Simulation summary

Compound; Space group; Functional; Remark; Result
YAgSe2; Pmm2, no. 25; r2SCAN; -; "volume of the unit cell (4 atoms) 95.06 Å³; volume per atom 23.76 Å³"
Mo2TeBr5; C2/m; r²SCAN+D4; -; "volume of the unit cell 918.7 Å³; number of formula units Z 4; volume per atom 28.71 Å³"
Li; Fm-3m; PBE; doubtful: the k-mesh, or the interpolation on it, may be too coarse; "volume of the unit cell (4 atoms) 80.94 Å³; volume per atom 20.24 Å³"
Ti4AsPS4; P2/m, no. 10; r²SCAN+D3(BJ); -; volume of the unit cell (Z = 1) 179.4 Å³
NbAg; R-3m, no. 166; PBE+rVV10L; -; "volume of the unit cell (hexagonal axes) 105.6 Å³; number of formula units Z 3"
Rb2ZnF2I2; I4/mmm; PBEsol; -; "volume of the unit cell 367.4 Å³; number of formula units Z 2"
Pd2In3; P-3m1; MACE-MPA-0 (machine-learned potential); -; "volume of the unit cell 103.2 Å³; number of formula units Z 1"
Tl4SnSe3; I4/mcm, no. 140; HSE06+D3; -; volume of the unit cell (32 atoms) 848.0 Å³
SrNi2Ga3; P6/mmm, no. 191; PET-OMat-S (machine-learned potential); -; volume of the unit cell (Z = 1) 103.2 Å³
rock-salt cadmium selenide; -; PBEsol; -; volume of the unit cell (8 atoms) 179.0 Å³
PtAgCu3; Cm, no. 8; r²SCAN+rVV10; -; "volume of the unit cell 134.0 Å³; number of formula units Z 2"
rock-salt HfN; Fm-3m; LDA; -; volume of the unit cell (8 atoms) 87.93 Å³